Simulation summary

Task: estimate the r²SCAN result for LiTa3O8 in P21/c, #14.
Answer: bulk modulus K 120 GPa

Task: estimate the GGA-PBEsol result for CaYCo2Ga in Imm2, #44.
Answer: Debye temperature derived from elastic moduli 318.3 K

Q: What does HSE give for a Gd_{Zn} center in MgZn3S4 in P-43m, #215 (remark: 4f levels left out)?
A: The (+/0) donor level above the valence band is 3.52 eV, the (+/0) donor level below the conduction band is 0.05 eV, the (0/-) acceptor level above the valence band is 3.56 eV and the (0/-) acceptor level below the conduction band is 0.01 eV.

Q: What does r²SCAN give for Cs2TlCuF6 in Fm-3m, #225?
A: The abs(m_spin) on Cu (SOC) is 1.11 μ_B.

Task: estimate the r²SCAN result for Sc2CuAl8 in P4/mmm, #123.
Answer: spectral reflectance R(λ) at 450 nm 60 %, spectral reflectance R(λ) at 550 nm 58 %, spectral reflectance R(λ) at 633 nm 53 % and spectral reflectance R(λ) at 650 nm 53 %

Task: estimate the r²SCAN result for europium(II) metaborate in Pbcn, #60.
Answer: shear modulus μ 38 GPa and Young's modulus (Y) 98 GPa

Q: What does HSE give for Sr2RuInN in P4/mmm?
A: The calculated VBM–CBM gap is 0.00 eV.

Q: What does r²SCAN give for Pt9Zn2In in P4/mmm, #123?
A: The absorption cross section per unit volume of a small sphere in water from 400 to 700 nm is 13 μm²/μm³ and the absorption cross section per unit volume of a small sphere in water from 700 to 1350 nm is 4.6 μm²/μm³.

Task: estimate the rSCAN result for MnAuIn in I4mm, #107.
Answer: electronic DOS in a window of about ±0.2 eV centered on the Fermi energy 0.377 states/eV per atom, average v_F 7.330 10⁵ m/s, spin polarization around the Fermi energy -32.83 % and max. atomic spin moment m_s 3.825 μ_B

Task: estimate the r²SCAN result for ZnMnPa2O8 in C2.
Answer: hull distance 63 meV atom⁻¹, cohesive energy (E_coh) 6.32 eV/atom, ρ 8.39 g cm⁻³ and formation energy E_f calculated with spin–orbit coupling (SOC) -2.989 eV/atom

Q: What does r²SCAN give for the F_{O}–Ga_{Al} pair in theta-alumina?
A: The metastable (+/0) donor level above the valence band is 4.53 eV and the metastable (0/-) acceptor level above the valence band is 4.16 eV.

Task: estimate the r²SCAN result for Zr3C in Immm, #71.
Answer: absorption cross section per unit volume of a small sphere in water from 400 to 700 nm 17 μm²/μm³ and absorption cross section per unit volume of a small sphere in water from 700 to 1350 nm 6.5 μm²/μm³